compound; space group; method; remark; result
monoclinic La3AsS3; No. 11; PET-MAD-S 1.6 (machine-learned potential); -; "unit cell volume 405.7 Å³; number of atoms in the cell 14"
Cu12Zn6Ge5TeSe24; C2; hybrid DFT (HSE06); -; "unit cell volume 2165 Å³; number of formula units Z 2"
tetragonal Ca2La2Rh; No. 123; r²SCAN+rVV10; -; "unit cell volume (5 atoms) 182.6 Å³; volume per atom 36.52 Å³"
hexagonal HfCoP; No. 187; MS-B86bl; -; "unit cell volume 42.25 Å³; number of atoms in the cell 3"
cubic Mn3BeSe4; No. 215; SevenNet-l3i5 (machine-learned potential); not the ground state; "unit cell volume 191.2 Å³; number of formula units Z 1"
orthorhombic Na7(HPO4)2(PO4); No. 31; DFT (r2SCAN); -; "unit cell volume 626.4 Å³; number of atoms in the cell 48"
rhombohedral In2Ga3P4As; No. 160; DFT (r2SCAN); -; "unit cell volume (hexagonal axes, 30 atoms) 686.7 Å³; volume per atom 22.89 Å³"
Ca2ScBiO6; Fm-3m; DFT (r2SCAN); -; "unit cell volume 546.4 Å³; number of formula units Z 4"
C2H6Br5SeTa; Cmc21; PET-OMAD-S+D3(BJ) (machine-learned potential); -; "unit cell volume 1081 Å³; number of atoms in the cell 60"
K2PdO3; C2/m; DFT (PBE); -; "unit cell volume 350.6 Å³; number of atoms in the cell 24; volume per atom 14.61 Å³"
tetragonal Li2MgZnSb2; No. 115; DFT (PBEsol); -; "unit cell volume 134.9 Å³; number of formula units Z 1"
PtTe2; Pnma; r²SCAN+rVV10; -; unit cell volume (12 atoms) 312.2 Å³